First-principles data

We ran HSE06 on K₂PdF₈ (space group C2/m, No. 12) and found that its maximum absolute local magnetic moment on F (atomic-sphere integration) is 0.48 μ_B and its maximum absolute local magnetic moment on Pd (atomic-sphere integration) is 0.43 μ_B. We ran HSE06 on K₂NiPd₂O₆ (space group C2/m, No. 12) and found that its maximum absolute local magnetic moment on Ni (atomic-sphere integration) is 1.71 μ_B.